Calculated properties

formula	space group	system	method	longest distance from S to its first shell of neighbours [Å]	change in volume [%]
triclinic As4SO7	P-1	at a pressure of 1.5 GPa	r2SCAN+D3(BJ)	2.019	-7.800